DFT results

Compound  Symmetry  Method  Remark  Result
O₂Te  No. 43  MACE-MPA-0 (machine-learned potential)  doubtful: it relaxed to a cell whose proportions differ from the given one's by over 8%  volume of the conventional unit cell 393.3 Å³; number of formula units Z 8
PdRhSn  No. 62  r²SCAN  -  volume of the conventional unit cell 194.6 Å³; number of atoms in the cell 12
InN₄Sc₂Y  No. 10  r²SCAN  -  volume of the conventional unit cell (Z = 1) 100.7 Å³
TiWC2  R-3m  PET-OMat-S (machine-learned potential)  -  volume of the conventional unit cell (hexagonal axes) 123.8 Å³; number of formula units Z 3
Br₃PbRb  No. 62  r2SCAN+rVV10  -  volume of the conventional unit cell 692.6 Å³; number of formula units Z 4
BaAu2SiSe4  I222  r²SCAN  -  volume of the conventional unit cell 445.5 Å³; number of atoms in the cell 16
C₇H₃AsF₈N₄S₃  No. 2  r2SCAN+rVV10  -  volume of the conventional unit cell (Z = 2) 658.8 Å³
Sb₃Te₂  No. 166  r²SCAN  -  volume of the conventional unit cell (hexagonal axes, 15 atoms) 485.7 Å³; volume per atom 32.38 Å³
Mn₂NbZr₂  No. 71  HSE06  -  volume of the conventional unit cell (Z = 2) 170.2 Å³; volume per atom 17.02 Å³
OsSc₂  No. 62  r²SCAN  -  volume of the conventional unit cell 234.2 Å³; number of atoms in the cell 12; volume per atom 19.52 Å³
elpasolite Cs₂F₆NaY  -  PBE  -  volume of the conventional unit cell (Z = 4) 776.1 Å³
BaGe₂Rh₃  No. 191  r2SCAN+SOC  -  volume of the conventional unit cell 109.7 Å³; number of atoms in the cell 6; volume per atom 18.28 Å³
Cs₂Se₂Te  No. 36  r2SCAN+rVV10  -  volume of the conventional unit cell 769.4 Å³; number of formula units Z 4
La3Cu28ScO48  R3  r2SCAN+U  -  volume of the conventional unit cell (hexagonal axes) 2309 Å³; number of formula units Z 3; volume per atom 9.620 Å³
AsIn₅P₄  No. 160  AM05  -  volume of the conventional unit cell (hexagonal axes) 796.4 Å³; number of atoms in the cell 30; volume per atom 26.55 Å³
CsVF3  P63/mmc  HSE06  -  volume of the conventional unit cell (10 atoms) 190.8 Å³; volume per atom 19.08 Å³